Computed values

At the LDA level, orthorhombic Pb3Ge5 (space group #21) shows a unit cell volume (Z = 2) of 359.9 Å³.

At the r²SCAN level, tetragonal V5As4 (space group #87) shows a unit cell volume (18 atoms) of 279.2 Å³ and a volume per atom of 15.51 Å³.

At the PBEsol level, orthorhombic K2HfHF5 (space group #38) shows a unit cell volume (18 atoms) of 238.2 Å³.

At the LDA level, cubic PdCuSc2 (space group #225) shows a unit cell volume of 263.0 Å³ and a number of formula units Z of 4.

According to TPSS, cubic Y3Tl (space group #221) has a unit cell volume of 113.1 Å³ and a number of formula units Z of 1.

At the r2SCAN+rVV10 level, In19Se18 (space group P-6m2) shows a unit cell volume (37 atoms) of 1185 Å³.

At the r²SCAN level, monoclinic CrCo2 (space group #11) shows a unit cell volume (6 atoms) of 61.74 Å³.

At the r2SCAN+rVV10 level, cubic CsVCl3 (space group #221) shows a unit cell volume of 126.8 Å³, a number of formula units Z of 1 and a volume per atom of 25.36 Å³.